Calculated properties

[AM05] tetragonal rutile tin dioxide: unit cell volume = 72.97 Å³, number of formula units Z = 2
[PET-OMat-S (machine-learned potential)] NbZrCN [R3m]: volume of the conventional unit cell (hexagonal axes) = 142.5 Å³, number of atoms in the cell = 12
[DFT-PBEsol] BaLaMnO4 [I4mm]: cell volume (14 atoms) = 194.4 Å³
[DFT-r2SCAN] MgPtGe [F-43m]: cell volume = 220.3 Å³, number of formula units Z = 4
[MACE-MPA-0 (machine-learned potential)] SnC2O6 [C222] (remark: doubtful: it relaxed to a cell whose proportions differ from the given one's by over 8%): volume of the unit cell (18 atoms) = 218.9 Å³
[r2SCAN+rVV10] Zr3AlN [Pm-3m]: cell volume V = 87.90 Å³, number of formula units Z = 1
[PET-OMAD-S (machine-learned potential)] Bi2TaNbO8 [Pm]: unit cell volume = 166.9 Å³, number of atoms in the cell = 12
[DFT-r2SCAN] Fe4Co4Ni5 [I4/m]: cell volume V = 286.7 Å³, number of formula units Z = 2, volume per atom = 11.03 Å³
[DFT (LDA)] FeNi5As [P4/mmm]: unit cell volume (Z = 1) = 79.34 Å³
[DFT-PBEsol] CuAl3As2S2 [P-4m2]: unit cell volume (Z = 1) = 163.2 Å³
[DFT-PBEsol] HfSnS4 [P-4m2]: volume of the conventional unit cell (6 atoms) = 125.0 Å³, volume per atom = 20.83 Å³
[DFT-PBEsol] LiAuO2 [C2/m]: volume of the conventional unit cell = 89.34 Å³, number of atoms in the cell = 8
[PET-OMat-S+D3(BJ) (machine-learned potential)] VNO2F6 [Cmmm]: volume of the unit cell (20 atoms) = 266.0 Å³
[DFT-r2SCAN] Hf15Ge16Bi [Cm]: conventional cell volume (Z = 2) = 1192 Å³
[r2SCAN+D3(BJ)-ATM+SOC] AgAlSnSe4 [I-4]: cell volume V (Z = 2) = 375.9 Å³
[DFT-r2SCAN] iron(III) niobate [Pnc2]: volume of the unit cell = 130.7 Å³, number of formula units Z = 2
[DFT-r2SCAN] Hf6CCl12 [R-3]: unit cell volume (hexagonal axes) = 1286 Å³, number of atoms in the cell = 57
[DFT-HSE06] KAgLa2Cd2F12 [P-6]: unit cell volume = 253.9 Å³, number of formula units Z = 1
[DFT (LDA)] Ga2Al4N3As3 [Cm]: unit-cell volume (Z = 2) = 375.7 Å³
[DFT-PBEsol] KLiTa2O6 [R3]: volume of the conventional unit cell (hexagonal axes) = 369.5 Å³, number of formula units Z = 3
[DFT-r2SCAN] ScHf2Ag [Pmma]: unit-cell volume (8 atoms) = 169.4 Å³, volume per atom = 21.18 Å³
[r2SCAN+U] YCr8Ti7F48 [P-1]: unit-cell volume (Z = 1) = 839.0 Å³, volume per atom = 13.11 Å³
[DFT-HSE06] LuO2 [P-1]: conventional cell volume = 114.8 Å³, number of atoms in the cell = 9, volume per atom = 12.76 Å³
[r2SCAN+rVV10] CsLiHf2S5 [C2/m]: cell volume = 2659 Å³, number of formula units Z = 12
[DFT-PBE] bismuth-IV: conventional cell volume (16 atoms) = 520.2 Å³, volume per atom = 32.51 Å³
[PBE+D3(BJ)] Bi2Te3-type In2Te3 [R-3m]: volume of the unit cell (hexagonal axes) = 449.7 Å³, number of atoms in the cell = 15
[DFT-r2SCAN] Y2Co3 [Cmce]: unit cell volume = 361.4 Å³, number of atoms in the cell = 20
[r2SCAN+rVV10] TiSTe [P-3m1]: unit cell volume = 137.4 Å³, number of formula units Z = 2
[DFT-r2SCAN] KGa3 [I-4m2]: cell volume = 571.7 Å³, number of formula units Z = 6, volume per atom = 23.82 Å³
[PET-OMAD-S (machine-learned potential)] InGa2AlSbP3 [Pm]: volume of the unit cell = 186.5 Å³, number of formula units Z = 1, volume per atom = 23.32 Å³
[r2SCAN+rVV10] Fr2CrAs2 [Ibam]: volume of the unit cell = 734.8 Å³, number of atoms in the cell = 20, volume per atom = 36.74 Å³
[DFT-r2SCAN] La3Tl3S3Te2Se [Cm]: conventional cell volume = 789.2 Å³, number of formula units Z = 2